Calculated properties

tetragonal MnWTa2 (P4/mmm, no. 123); r2SCAN meta-GGA; unit cell volume 62.49 Å³; number of atoms in the cell 4
tetragonal MgCs2H4 (I4/mmm, no. 139); revTPSS; unit cell volume (Z = 2) 270.9 Å³
orthorhombic Ti3SiB (Cmcm, no. 63); DFT (PBEsol) (remark: doubtful: it relaxed to a cell whose proportions differ from the given one's by over 8%); cell volume V 276.1 Å³; number of atoms in the cell 20; volume per atom 13.81 Å³
Ta3WVC5 (Imm2); MACE-MPA-0 (machine-learned potential); volume of the conventional unit cell 213.6 Å³; number of formula units Z 2
rhombohedral BaTlSeBr (R-3m, no. 166); r²SCAN+rVV10; cell volume (hexagonal axes) 881.3 Å³; number of atoms in the cell 24
tetragonal InRuZrMg (P4mm, no. 99); DFT (PBEsol); unit cell volume 75.00 Å³; number of atoms in the cell 4
Pb2MnReO6 (Fm-3m); DFT (PBEsol) (remark: doubtful); unit-cell volume (40 atoms) 487.8 Å³
trigonal HgCd5Se5Te (P3m1, no. 156); DFT (PBEsol); conventional cell volume 352.2 Å³; number of formula units Z 1; volume per atom 29.35 Å³
hexagonal AgRb3Cl2 (P-62m, no. 189); DFT (PBE); unit cell volume (Z = 2) 490.8 Å³
tetragonal SnSi2CGe2 (I-4m2, no. 119); r2SCAN meta-GGA; cell volume V 228.9 Å³; number of formula units Z 2
tetragonal HfBrCl (P4/nmm, no. 129); DFT (PBE); volume of the unit cell 132.8 Å³; number of atoms in the cell 6; volume per atom 22.13 Å³
tetragonal Fe2VNbSb2 (P-4m2, no. 115); PET-OMAD-S (machine-learned potential); unit-cell volume (Z = 1) 98.37 Å³
rhombohedral AlGa4P5 (R3m, no. 160); GFN1-xTB (tight binding); volume of the unit cell (hexagonal axes) 668.0 Å³; number of formula units Z 3
Tl2BC2 (I4/mmm); DFT (PBEsol); conventional cell volume (10 atoms) 149.4 Å³
rhombohedral Cd3S2Se (R3m, no. 160); MACE-MPA-0 (machine-learned potential); cell volume (hexagonal axes, Z = 3) 496.4 Å³
cubic AlMo2Ti (F-43m, no. 216); MACE-MPA-0 (machine-learned potential); conventional cell volume 247.6 Å³; number of atoms in the cell 16; volume per atom 15.48 Å³
orthorhombic GeAsSe (Pnna, no. 52); PET-MAD-S 1.6+D3(BJ) (machine-learned potential); cell volume (Z = 8) 616.0 Å³
hexagonal SnNi3 (P6_3/mmc, no. 194); PET-OMat-S (machine-learned potential); cell volume V 103.2 Å³; number of atoms in the cell 8
C16H30NiO6 (P-1); r²SCAN+rVV10; unit cell volume (53 atoms) 425.1 Å³
SrCa3SiGe (Cm); DFT (PBEsol); volume of the conventional unit cell 1355 Å³; number of formula units Z 8; volume per atom 28.23 Å³
tetragonal MgNaSb (P4/nmm, no. 129); PET-OMat-S (machine-learned potential); volume of the unit cell (6 atoms) 167.7 Å³
monoclinic NbBiSr2O6 (C2/m, no. 12); r2SCAN meta-GGA; volume of the conventional unit cell (Z = 2) 296.4 Å³; volume per atom 14.82 Å³
rhombohedral Zr3InS6 (R-3, no. 148); r²SCAN+rVV10; conventional cell volume (hexagonal axes, 30 atoms) 783.0 Å³
orthorhombic CoTeO3 (Pnma, no. 62); N12 (remark: not the ground state); unit-cell volume 230.5 Å³; number of formula units Z 4